Calculated properties

r2SCANh gives Dy1 N1 O4 [Pcca, No. 54] a total (electronic + ionic) dielectric constant of 8.8.

r2SCAN meta-GGA predicts that BaSiP2O8 [C2/m] (-2% uniaxial strain along [010]) has a total (electronic + ionic) dielectric constant of 7.7.